DFT results

With r2SCAN, we obtain for In$_{3}$Au$_{2}$PtSc$_{3}$ in P-62m a computed electronic band gap of 0.00 eV.

Calculations on EuMg3SiN4 in I41/a with r2SCAN yield a depth of the opposite-spin VBM below the overall VBM of 2.61 eV and a fully spin-polarised energy range at the bottom of the conduction band of 0.24 eV.

With r2SCAN+D3(BJ), we obtain for Ga7AlTe2Se6 in P3m1 (+2% uniaxial strain along [1-100], other dimensions held) a mean nearest-neighbour (NN) spacing of 2.480 angstrom, a shortest center-to-vertex distance in the Te coordination polyhedron of 2.608 angstrom and a distance from Te to its farthest first-shell neighbor of 2.615 angstrom.

With HSE06, we obtain for CoGe$_{2}$ in Pnnm (at the lattice parameters of IrGe$_{2}$) (remark: doubtful) a near-E$_{F}$ spin polarization of 99.74 %.

Calculations on Co$_{8}$Fe in I4/mmm with r2SCAN yield a volume-specific absorption cross-section σ$_{abs}$/V of a small sphere in H₂O (400–700 nm) of 14 μm²/μm³ and a volume-specific absorption cross-section σ$_{abs}$/V of a small sphere in H₂O (700–1350 nm) of 4.3 μm²/μm³.

Calculations on Ga$_{5}$InLa$_{12}$ in Immm with r2SCAN yield a DOS at the Fermi level of 0.87 per eV per atom.

With HSE06, we obtain for Ti3WPd2 in Cmmm a lowest zone-centre optic mode frequency (negative when imaginary) of 84.14 cm^-1.

With r2SCAN, we obtain for NbRhO$_{4}$ in Cmmm a reflectivity (450 nm) of 30 %, a reflectivity (550 nm) of 31 %, a reflectivity (633 nm) of 28 % and a reflectivity (650 nm) of 27 %.

Calculations on Cs2UO4 in Cmmm with MS-PBEl yield a hole effective mass m$_{h}$* harmonically averaged over directions of 2.772 m0.

With r2SCAN+rVV10 with HSE06 band edges, we obtain for the 2D heterostructure WTeSe/molybdenum ditelluride a conduction band lineup (WTeSe measured from MoTe$_{2}$) of -0.153 eV.

With r2SCAN, we obtain for Sn$_{8}$AgPd$_{2}$ in C2/m a hyperbolic window width of 0.00 eV and a mean imaginary dielectric constant ε₂ due to interband transitions at wavelengths of 800 to 2500 nm of 68.

Calculations on Cs$_{2}$Ba$_{2}$C$_{3}$O$_{9}$ in I2$_{1}$3 with r2SCAN yield an energy above hull (E$_{hull}$) of 0.0 meV per atom, an atomisation energy per atom of 5.60 eV atom⁻¹ and a density ρ of 4.30 g cm⁻³.

Calculations on CaPt5P in P4/mmm with r2SCAN (remark: metallic, and in good metals electrons carry most of the heat) yield a ratio of bulk modulus to shear modulus of 3.06, a longitudinal wave velocity of 4.19 km/s, a shear wave velocity of 2.00 km/s, a Debye sound velocity v$_{D}$ of 2.25 km/s, a Debye temperature of 265 K and a minimum lattice thermal conductivity of 0.71 W/mK.

With TM, we obtain for HfFe2Al in Fm-3m a net magnetization of 0.22 μ_B/atom.

With r2SCAN+rVV10, we obtain for Sb$_{2}$O$_{6}$S in P2$_{1}$2$_{1}$2 an energy above hull (E$_{hull}$) of 0.0 meV per atom, an atomisation energy per atom of 4.34 eV atom⁻¹, a density ρ of 4.60 g cm⁻³ and a ΔH$_{f}$ (incl. SOC) of -1.467 eV atom⁻¹. When Sb2O6S (phase not stated) is measured, the density is 4.89 g/cm³ (listed as specific gravity).

Calculations on HfZrPt2 in Amm2 with r2SCAN yield a V/N of 18.9 Å³ per atom.

With r2SCAN with HSE06 band edges, we obtain for a Sn$_\text{In}$ center in InCaF$_{5}$ in C2/c (at the allowed chemical potentials that minimize its formation energy) a formation energy with the Fermi level at midgap of -0.90 eV.

With r2SCAN+rVV10 shifted to the HSE06 gap, we obtain for HgKAsCl$_{6}$ in P312 a direct absorption onset at α = 1 μm⁻¹ of 4.09 eV, a computed absorption edge offset above E$_{g}$ of 0.38 eV, a direct absorption onset at α = 10 μm⁻¹ of 4.59 eV, an absorption coefficient at 589 nm from direct transitions of 0.00 per μm and a maximum theoretical PV efficiency for a 0.5-micrometer-thick absorber (direct absorption only) of 0.0 %.

Calculations on Ca2AgZn3Sn4 in P-4m2 with r2SCAN yield a resistivity × MFP, worst axis of 61.4 ×10⁻¹⁶ Ω m².

With PET-OMAD-S (machine-learned potential), we obtain for HgSnSe$_{2}$ in P4/mmm a V/N of 24.2 Å³ per atom.

With HSE06, we obtain for the Cl$_\text{S}$-Ta$_\text{W}$ associate in 2H-WS$_{2}$ in P6$_{3}$/mmc (remark: shallow levels aren't counted) a charge state stable across the entire band gap of 0 e.

With r2SCAN+rVV10, we obtain for F-43m ScNiSb(110) on F-43m ZnTe(110) a work per unit area to separate the interface into two free surfaces of 1.71 J/m², a smallest cross-interface atomic separation of 2.60 angstrom and an interface dipole potential of -0.00245 eV.

With r2SCAN shifted to the HSE06 gap, we obtain for CaSe2O6 in P21/c a n$_{b}$(589 nm) of 1.68, a refractive index at 589 nm in a direction 15° from the a axis of 1.75 and a refractive index at 20° from [001] at a wavelength of 589 nm of 1.78.

With r2SCAN, we obtain for ZrPo in P6$_{3}$/mmc a modulus of rigidity (G) of 50.6 GPa, a Young's modulus of elasticity of 127 GPa, a Poisson's ratio σ of 0.25, a density ρ of 9.53 g cm⁻³, a bulk modulus B of 84.0 GPa and an A$_{U}$ of 1.6.

With r2SCAN, we obtain for Mn$_{3}$Ta$_{2}$Zr in P4/mmm a volume-specific absorption cross-section σ$_{abs}$/V of a small sphere in H₂O (400–700 nm) of 7.5 μm²/μm³ and a volume-specific absorption cross-section σ$_{abs}$/V of a small sphere in H₂O (700–1350 nm) of 4.2 μm²/μm³.

With r2SCAN, we obtain for Rh$_{14}$CrMg in P4/mmm a V$_{zz}$ at the Mg nucleus of 0.08 ×10²¹ V/m², a magnesium electric field gradient (EFG) asymmetry parameter of 0.00, an absolute value of the nuclear quadrupole coupling constant of magnesium of 0.383 MHz and a frequency of the uppermost Mg NQR line of 0.115 MHz.

Calculations on NpCeRb$_{2}$S$_{4}$ in P2/m with HSE06 yield a computed electronic band gap of 2.10 eV.

Calculations on SiCN2 in Pmn21 (+3% biaxial strain in the (001) plane, other dimensions held) with PBEsol yield a static k value of 8.9.

With r2SCAN, we obtain for Pd8Sb2P in C2/m an interband imaginary permittivity ε″ at 3 eV of 10 and an interband imaginary permittivity ε″ at 5 eV of 7.0.

With r2SCAN, we obtain for Nb$_{5}$PbSe$_{8}$ in C2/m a stiffness matrix element C$_{46}$ of 7.5 GPa.

Calculations on AlPtNd in Pnma with r2SCAN yield a (1/ρ)(dρ/dT) at 300 K of 0.35 % per K, a ρ(77 K) of 12 uOhm cm, a resistivity of a 8 nm nanowire along the most favorable of the three axes at 300 K of 64 uOhm cm, a current-weighted electron mean free path at 300 K of 4.1 nm, a transport relaxation time τ$_{tr}$ (Drude model, 300 K) of 7.4 fs and an electronic heat conductivity λ$_{e}$ at 300 K by the Wiedemann–Franz–Lorenz law of 12 W/mK.

With r2SCAN, we obtain for TiZnLa$_{2}$O$_{6}$ in P2$_{1}$/c a CBM effective mass of 4.50 m0.